Computed values

Crystal, Symmetry, Functional, Remark, Result
monoclinic AgSeO3, "C2/m, #12", r2SCAN+rVV10, -, volume 15.5 Å³ per atom
"cubic ZnS (100) covered by NbSb2 (001), lattice match 2", -, r2SCAN+rVV10, this method failed a lab check: work of separation, work of separation 1.84 J/m²
hexagonal Pu2Ir, "P-62m, #189", hybrid DFT (HSE06), -, computed band gap 0.00 eV
hexagonal La6GaSb2, "P-62m, #189", r2SCAN+rVV10, -, states at Fermi level with spin-orbit coupling 0.50 per eV per atom
rhombohedral Ti5CN4, "R-3m, #166", "r2SCAN+DMFT at 600 K with no U on the anions, paramagnetic, from the conductivity under 0.5 eV", -, plasma energy of the conductivity under 0.5 eV by DMFT 6.52 eV
triclinic IrTa7Nb7ReO40, "P1, #1", r2SCANh, -, computed band gap with spin-orbit coupling 0.95 eV; density 5.00 g/cm³; energy above competing phases 113 meV/atom
C12H16N6NiO2S2, P-1, r2SCAN+rVV10, -, other spins edge below the valence band top 0.00 eV; other spins edge above the conduction band bottom 0.03 eV
Ra3Y2MoO9, P-3m1, DFT (r2SCAN), -, volume 15.9 Å³ per atom